TaRu$_3$Co$_2$Al$_4$ (Amm2) by PET-OMat-S (machine-learned potential) → unit cell volume 268.8 Å³, number of formula units Z 2
TiAlCu3 (R3m) by PBEsol → cell volume V (hexagonal axes, Z = 3) 194.9 Å³
TaW$_2$ (I4/mmm) by PBE → volume of the conventional unit cell (Z = 2) 100.3 Å³, volume per atom 16.71 Å³
Sb2(PO4)3 (R-3) by r2SCAN → unit cell volume (hexagonal axes) 1383 Å³, number of formula units Z 6
Ni$_6$AlSi (P4/mmm) by LDA → volume of the conventional unit cell (Z = 1) 82.57 Å³
LaErLi$_2$Si$_2$ (P$\bar{3}$m1) by PET-OMat-S (machine-learned potential) → cell volume 126.2 Å³, number of formula units Z 1
tetragonal SrTiO$_3$ (I4/mcm) by PBE → cell volume V (20 atoms) 246.1 Å³
BiGa(BO3)2 (C2) by HSE06 → unit cell volume (20 atoms) 292.2 Å³
Pb$_2$Zn$_2$Se$_3$Te (R3m) by r²SCAN+rVV10 → unit cell volume (hexagonal axes) 740.1 Å³, number of atoms in the cell 24
C15 YAl$_2$ by PET-OMat-S (machine-learned potential) → cell volume V 488.7 Å³, number of formula units Z 8
delta-TiN by LDA → cell volume V (8 atoms) 72.89 Å³
ScIrBi (F-43m) by r2SCAN → unit cell volume 267.1 Å³, number of formula units Z 4